DFT results

| crystal | space group | theory | density [g/cm3] | avg. NN distance rNN [angstrom] | a-axis length [angstrom] | b-axis lattice constant [angstrom] | lattice parameter c [angstrom] | avg. 1NN shell distance (Se site) [angstrom] |
|---|---|---|---|---|---|---|---|---|
| YGaSe3 | Pnma | r2SCAN | 5.691 | 2.598 | 7.314 | 9.588 | 6.584 | 2.675 |